Within r2SCAN, Y2ScTe4 in C2/m is found to have a visible light transmittance of a film 200 nm thick of 5 %, a negative of the ratio of the real to the imaginary part of the permittivity at 555 nm of 0.00, a reflectivity at 555 nm of 30 % and a difference in %R between polarizations (λ = 555 nm) of 3 points.